According to r2SCAN, TiTa2Si2 (#127) has a product of resistivity and electron mean free path along the least favourable axis of 36.8 ×10⁻¹⁶ Ω m².

At the r2SCAN level, La5Pt2Sn (I4/mcm) shows a rigidity modulus of 15.8 GPa, an elastic modulus of 43.1 GPa, a Poisson's ratio (μ) of 0.37, a crystal density of 8.33 g/cc, a bulk modulus B of 53.2 GPa and an A^U of 0.26.

According to LAK, ordered Sc0.5In0.5N (#160) (remark: doubtful: it includes the strain energy of another functional's geometry) has a formation energy from the elements of -1.0 eV per atom.

According to HSE06, MnRuIrGa (R3m) has a magnetic moment per atom of 0.0 μB/atom.

According to r2SCAN, V2Ru3Ir3 (#6) has an average Bader volume per V atom of 8.7 Å^3, an average Bader volume per Ru atom of 14.1 Å^3 and an average Bader volume per Ir atom of 16.4 Å^3.

At the r2SCAN level, Sr23O22(O2)2 (Pmmm) shows a formation energy from the elements of -2.8 eV per atom.

According to r2SCAN, La2AuGe2 (#12) has an unscreened plasma frequency of 1.36 eV, an rms band velocity at the Fermi level of 2.51 ×10⁵ m/s, a ρ·λ of 77.2 ×10⁻¹⁶ Ω m², a plasma frequency along the direction where it is lowest of 1.29 eV, an ω_p,max of 1.44 eV and a product of bulk resistivity and mean free path (ρ_0λ) along the optimal axis of 68.2 ×10⁻¹⁶ Ω m².

At the PBEsol level, ordered In0.25Al0.25Ga0.5As (#38) shows a lowest optical-branch frequency at the BZ center (negative for an imaginary mode) of 43.98 cm⁻¹.

At the r2SCAN+rVV10 level, (NO)(SO3Cl) (#14) shows a nitrogen 2p occupation number per atom of 2.4, a centre of gravity of the occupied N 2p states with respect to the top of the valence band of -8.28 eV, a sulfur 3p occupation number per atom of 1.4, a centre of gravity of the occupied S 3p states with respect to the top of the valence band of -5.62 eV, a chlorine 3p occupation number per atom of 5.2 and a centre of gravity of the occupied Cl 3p states with respect to the top of the valence band of -1.37 eV.

At the r2SCAN+rVV10 level, ScInSe2 (R-3m) shows a shortest Sc–Se distance of 2.72 Å and a shortest In–Se distance of 3.20 Å.

At the r2SCAN+U level, FeRh2O6 (#162) shows a product of resistivity and electron mean free path along the least favourable axis of 34.2 ×10⁻¹⁶ Ω m² and a spin polarisation of the current of 100 %.

According to r2SCAN, BaTe2O6 (#63) (absolute temperature 600 K) has a frequency ω at which the normalized cumulative κ_L reaches 50% of 132 cm⁻¹ and a frequency ω at which the normalized cumulative κ_L reaches 90% of 512 cm⁻¹.

At the r2SCAN level, Y4Co3Ga16 (#123) shows a rigidity modulus of 65.5 GPa, an elastic modulus of 160 GPa, a Poisson's ratio (μ) of 0.22, a crystal density of 6.95 g/cc, a bulk modulus B of 96.7 GPa and an A^U of 0.12.

According to PBEsol+SOC, the (100) surface of PuPd2Si2 (I4/mmm) (4.0 Å film) (remark: not the ground state) has a surface energy per unit area of 1.7 J m⁻².

At the r2SCAN level, SrRhAgGe (P4/nmm) shows a density of states at the Fermi energy of 0.44 per eV per atom.

According to r2SCAN, LiLaPaN3 (#63) has a non-SOC r2SCAN band gap of 1.43 eV.